formula & space group & theory & result \\
\hline
Au$_{6}$CrMg & #123 & DFT (r2SCAN) & site moments (Cr) 3.92 μB \\
BiEuSr$_{2}$Na$_{3}$P$_{2}$ & #38 & r²SCAN+rVV10 & site moments (Eu) 6.92 μB; site moments (P) -0.04 μB \\
CoMn$_{2}$Fe$_{3}$P$_{6}$O$_{24}$ & #1 & r²SCAN+U & site moments (Co) -2.99 μB \\
MnCuRbCl$_{5}$ & #15 & r²SCAN+U+rVV10 & site moments (Cu) -0.53 μB; site moments (Mn) 4.37 μB \\
Fe$_{2}$ScSi$_{2}$ & #139 & DFT (r2SCAN) & site moments (Sc) 0.04 μB; site moments (Fe) 2.50 μB; site moments (Si) -0.05 μB \\
In$_{2}$PtBa$_{6}$O & #225 & DFT (r2SCAN) & site moments (In) 0.39 μB \\
NpAlBa$_{2}$S$_{6}$ & #225 & DFT (r2SCAN) & site moments (Np) 2.35 μB; site moments (S) -0.08 μB \\
Co$_{3}$FeB$_{4}$ & #6 & DFT (r2SCAN) & site moments (Fe) 1.67 μB \\
VNpSr$_{2}$O$_{6}$ & #14 & r²SCAN+U & site moments (Np) 1.89 μB; site moments (V) 1.46 μB \\
Zr6GaBi & Pm-3 & DFT (r2SCAN) & site moments (Zr) 0.15 μB \\
Ca2EuP2 & P-3m1 & r²SCAN+rVV10 & site moments (Eu) 6.85 μB; site moments (P) -0.05 μB \\
PaY$_{3}$Rb$_{4}$Se$_{8}$ & #166 & r²SCAN+rVV10 & site moments (Pa) 1.30 μB \\